Calculated properties

Task: estimate the r2SCAN meta-GGA result for PdAu3Zn4 (space group Pmma, no. 51).
Answer: mean Bader basin volume (Pd) 17.2 Å³, mean Bader basin volume (Au) 19.7 Å³ and mean Bader basin volume (Zn) 11.3 Å³

Task: estimate the r2SCAN meta-GGA result for Cr4Al13Si4 (space group F-43m, no. 216).
Answer: calculated band gap 0.0 eV

Task: estimate the r2SCAN meta-GGA result for Ti5MoBi2 (space group I4/mmm, no. 139).
Answer: states at the Fermi level per eV per atom of its element (Ti 3d) 1.20, states at the Fermi level per eV per atom of its element (Mo 4d) 0.33, states at the Fermi level per eV per atom of its element (Bi 6s) 0.030 and states at the Fermi level per eV per atom of its element (Bi 6p) 0.14

Q: What does SevenNet-l3i5 (machine-learned potential) give for ZrPt2Ni (space group P4/mmm, no. 123)?
A: The elastic constant C44 is 69.65 GPa, the Poisson's ratio (Hill average) is 0.357, the longitudinal speed of sound in a polycrystal is 4.403 km/s, the transverse speed of sound in a polycrystal is 2.075 km/s and the elastic Debye temperature is 278.1 K.